Calculations on Ga4CdAs4S (No. 160) with r2SCAN+rVV10 yield a weight gain in the first step of magnesium uptake of 3.4 %.